DFT results

| crystal | space group | system | method | remark | result |
|---|---|---|---|---|---|
| Li1 O2 Rb5 Se1 | No. 123 | - | r2SCAN+rVV10 | - | formation energy -1.29 eV per atom |
| zinc-blende CdSe | F-43m | interstitial Se | HSE | - | transition level above valence band (+2/+1) 0.08 eV; transition level below conduction band (+2/+1) 1.44 eV; transition level above valence band (+1/0) 0.46 eV; transition level below conduction band (+1/0) 1.06 eV |
| NbMoS2Se2 | P3m1 | Sb substituting for Se (next to 3 Nb), 1 in 8 | r2SCAN+rVV10 | doubtful: it includes the strain energy of another functional's geometry | substitution energy 1.69 eV |
| Mg1 Se3 Zn2 | No. 9 | positive charge carriers (holes) | HSE06+SOC | - | Seebeck coefficient at 300 K (doping 1e+18 per cm³) 526 μV/K; Seebeck coefficient at 300 K (doping 1e+19 per cm³) 330 μV/K; Seebeck coefficient at 300 K (doping 1e+20 per cm³) 151 μV/K; Seebeck coefficient at 300 K (doping 1e+21 per cm³) 51 μV/K |
| La1 Si1 Te3 | No. 14 | - | HSE | - | computed least direct gap 2.23 eV; computed band gap with spin-orbit coupling 1.79 eV; computed least direct gap with spin-orbit coupling 2.04 eV |
| Cr2 Na3 Pa1 Te6 | No. 12 | - | r2SCAN+rVV10 | - | plasma frequency 1.20 eV; rms Fermi velocity 2.39 ×10⁵ m/s; resistivity times mean free path 86.6 ×10⁻¹⁶ Ω m²; lowest plasma frequency 0.40 eV; highest plasma frequency 1.48 eV; resistivity times mean free path along best axis 57.9 ×10⁻¹⁶ Ω m² |
| ThCl4(001)/ThOS(001) stack | - | - | r2SCAN+rVV10 | - | work of separation 0.54 J/m²; shortest distance across 2.74 Å; interface dipole -0.41 eV |
| LaCuO2 | C2/m | - | GGA-PBEsol | - | shear modulus (Hill average) 27.08 GPa; Young's modulus (Hill average) 75.09 GPa; highest zone-centre vibration of the computed cell 648.3 cm⁻¹; Poisson's ratio (Hill average) 0.386; longitudinal speed of sound in a polycrystal 5.152 km/s; transverse speed of sound in a polycrystal 2.219 km/s |